Calculated properties

| compound | space group | method | result |
|---|---|---|---|
| YScGa2N4 | P4mm | DFT (PBEsol) | unit cell volume (Z = 1) 90.92 Å³; volume per atom 11.37 Å³ |
| Ti2BaP2 | I4/mmm | SOGGA11 | unit cell volume 231.9 Å³; number of atoms in the cell 10 |
| ThK2F6 | P-62m | PET-OMat-S (machine-learned potential) | unit cell volume 149.1 Å³; number of formula units Z 1 |
| Cr2TeO6 | P42/mnm | r2SCAN+rVV10 | unit cell volume 185.8 Å³; number of atoms in the cell 18 |
| tetragonal HfH2 | - | DFT (PBEsol) | unit cell volume (6 atoms) 51.00 Å³ |
| Au | Fm-3m | DFT (PBE) | unit cell volume 72.52 Å³; number of atoms in the cell 4 |
| gamma-Co2SiO4 | - | r2SCAN meta-GGA | unit cell volume 538.2 Å³; number of atoms in the cell 56 |
| BiSbP | P-1 | r2SCAN+rVV10 | unit cell volume (Z = 2) 172.3 Å³ |
| PtZn2Ga | P4/mmm | r2SCAN+SOC | unit cell volume 59.31 Å³; number of formula units Z 1 |
| KNa2SbSeS3 | Cm | DFT (PBEsol) | unit cell volume (16 atoms) 413.4 Å³; volume per atom 25.84 Å³ |
| Sc2PC2 | I4/mmm | AM05 | unit cell volume 124.2 Å³; number of formula units Z 2 |
| CuKTe | P63/mmc | HSE06 hybrid DFT | unit cell volume (6 atoms) 175.7 Å³; volume per atom 29.28 Å³ |